DFT results

Q: What does PET-MAD-S 1.6+D3(BJ) (machine-learned potential) give for BiSbTe<sub>5</sub> [Cm] (-3% uniaxial strain along [010])?
A: The E(ε) − E(0) is 4.715 meV per atom and the uniaxial stress (tension positive) is -1.379 GPa.

Task: estimate the MACE-MPA-0+D3(BJ) (machine-learned potential) result for InAl2B2N5 [Imm2] (-1.5% uniaxial strain along [001]).
Answer: E(ε) − E(0) 1.826 meV per atom and uniaxial stress (tension positive) -4.143 GPa